{"formula": "YVO3", "sg": "C2/c", "xc": "HSE06", "maximum magnitude of the atomic-sphere moment μ(V) [μ_B]": 1.49, "expt.": "YVO3 (phase not stated): ordered moment 1 μB (for V, C-type phase between 77 and 116 K, noncollinear, neutron scattering)"}
{"formula": "CdZnTe2", "sg": "R3m", "case": "In substituting for Zn, 1 in 7", "xc": "r2SCAN+D4", "remark": "doubtful", "substitutional energy [eV]": 0.86}